Simulation summary

r2SCAN run on MnRhPtGa (space group I-4m2) finished: 450 nm reflectance = 59 %, 550 nm reflectance = 58 %, 633 nm reflectance = 56 %, 650 nm reflectance = 56 %
r2SCAN run on Ti2ZnIn (space group I4/mmm) finished: 450 nm reflectance = 50 %, 550 nm reflectance = 51 %, 633 nm reflectance = 50 %, 650 nm reflectance = 51 %
r2SCAN run on BaAg2ZnGa (space group Imm2) finished: 450 nm reflectance = 65 %, 550 nm reflectance = 69 %, 633 nm reflectance = 66 %, 650 nm reflectance = 66 %
r2SCAN run on YRh6As4 (space group P-6m2) finished: 450 nm reflectance = 46 %, 550 nm reflectance = 52 %, 633 nm reflectance = 50 %, 650 nm reflectance = 50 %
r2SCAN run on Ag7Zn5 (space group C2/m) finished: 450 nm reflectance = 71 %, 550 nm reflectance = 74 %, 633 nm reflectance = 81 %, 650 nm reflectance = 83 %
r2SCAN run on MgNbPtCu (space group F-43m) finished: 450 nm reflectance = 49 %, 550 nm reflectance = 56 %, 633 nm reflectance = 62 %, 650 nm reflectance = 62 %
r2SCAN run on MgZr12Al3 (space group P4/mmm) finished: 450 nm reflectance = 54 %, 550 nm reflectance = 57 %, 633 nm reflectance = 56 %, 650 nm reflectance = 56 %
r2SCAN run on Zr3Rh (space group Cmcm) finished: 450 nm reflectance = 56 %, 550 nm reflectance = 59 %, 633 nm reflectance = 60 %, 650 nm reflectance = 61 %
r2SCAN run on CaPd3O4 (space group Pm-3n) finished: 450 nm reflectance = 33 %, 550 nm reflectance = 31 %, 633 nm reflectance = 47 %, 650 nm reflectance = 49 %
r2SCAN run on AuBe12 (space group I4/mmm) finished: 450 nm reflectance = 48 %, 550 nm reflectance = 43 %, 633 nm reflectance = 45 %, 650 nm reflectance = 46 %
r2SCAN run on Ca2YGa8 (space group Immm) finished: 450 nm reflectance = 55 %, 550 nm reflectance = 54 %, 633 nm reflectance = 55 %, 650 nm reflectance = 55 %
r2SCAN run on Pt5Sn (space group C2/m) finished: 450 nm reflectance = 57 %, 550 nm reflectance = 64 %, 633 nm reflectance = 66 %, 650 nm reflectance = 66 %
r2SCAN run on Ca2Ag3Sn2 (space group C2/m) finished: 450 nm reflectance = 53 %, 550 nm reflectance = 58 %, 633 nm reflectance = 58 %, 650 nm reflectance = 58 %
r2SCAN run on CaCoNi (space group Imma) finished: 450 nm reflectance = 52 %, 550 nm reflectance = 60 %, 633 nm reflectance = 63 %, 650 nm reflectance = 63 %
r2SCAN run on CaLaIn (space group P3m1) finished: 450 nm reflectance = 47 %, 550 nm reflectance = 54 %, 633 nm reflectance = 56 %, 650 nm reflectance = 56 %
r2SCAN run on NdRh3C (space group Pm-3m) finished: 450 nm reflectance = 52 %, 550 nm reflectance = 54 %, 633 nm reflectance = 49 %, 650 nm reflectance = 49 %
r2SCAN run on MgIrCuAl (space group F-43m) finished: 450 nm reflectance = 42 %, 550 nm reflectance = 55 %, 633 nm reflectance = 69 %, 650 nm reflectance = 70 %
r2SCAN run on Sr4Ag2In (space group R-3m) finished: 450 nm reflectance = 44 %, 550 nm reflectance = 57 %, 633 nm reflectance = 69 %, 650 nm reflectance = 70 %
r2SCAN run on Zr4GaSi (space group P4/mcc) finished: 450 nm reflectance = 49 %, 550 nm reflectance = 49 %, 633 nm reflectance = 51 %, 650 nm reflectance = 50 %
r2SCAN run on Y3CoAl3Ge2 (space group P-62m) finished: 450 nm reflectance = 50 %, 550 nm reflectance = 51 %, 633 nm reflectance = 49 %, 650 nm reflectance = 49 %
r2SCAN run on Sr2Pt2Au (space group Immm) finished: 450 nm reflectance = 38 %, 550 nm reflectance = 44 %, 633 nm reflectance = 46 %, 650 nm reflectance = 47 %
r2SCAN run on AgAu5 (space group P-62m) finished: 450 nm reflectance = 50 %, 550 nm reflectance = 57 %, 633 nm reflectance = 87 %, 650 nm reflectance = 89 %
r2SCAN run on WPd12 (space group Im-3) finished: 450 nm reflectance = 61 %, 550 nm reflectance = 59 %, 633 nm reflectance = 60 %, 650 nm reflectance = 60 %
r2SCAN run on WMo4 (space group I4/m) finished: 450 nm reflectance = 60 %, 550 nm reflectance = 58 %, 633 nm reflectance = 59 %, 650 nm reflectance = 59 %
r2SCAN run on SrPt2ZnSi2 (space group P-3m1) finished: 450 nm reflectance = 46 %, 550 nm reflectance = 57 %, 633 nm reflectance = 61 %, 650 nm reflectance = 62 %
r2SCAN run on Hf4CrZn3 (space group P4/mmm) finished: 450 nm reflectance = 51 %, 550 nm reflectance = 53 %, 633 nm reflectance = 53 %, 650 nm reflectance = 53 %
r2SCAN run on WNi6Zn (space group P4/mmm) finished: 450 nm reflectance = 64 %, 550 nm reflectance = 63 %, 633 nm reflectance = 68 %, 650 nm reflectance = 68 %
r2SCAN run on Ba2PdPt4Ge3 (space group P-4m2) finished: 450 nm reflectance = 43 %, 550 nm reflectance = 47 %, 633 nm reflectance = 50 %, 650 nm reflectance = 51 %
r2SCAN run on LaY3Au4 (space group R-3m) finished: 450 nm reflectance = 48 %, 550 nm reflectance = 46 %, 633 nm reflectance = 53 %, 650 nm reflectance = 54 %
r2SCAN+rVV10 run on In3SnBi (space group C2/m) finished: 450 nm reflectance = 85 %, 550 nm reflectance = 85 %, 633 nm reflectance = 84 %, 650 nm reflectance = 84 %
r2SCAN run on Pd6CuSn2 (space group P42/mnm) finished: 450 nm reflectance = 49 %, 550 nm reflectance = 56 %, 633 nm reflectance = 62 %, 650 nm reflectance = 63 %
r2SCAN run on LaAuZn2Ge (space group I4mm) finished: 450 nm reflectance = 52 %, 550 nm reflectance = 55 %, 633 nm reflectance = 56 %, 650 nm reflectance = 56 %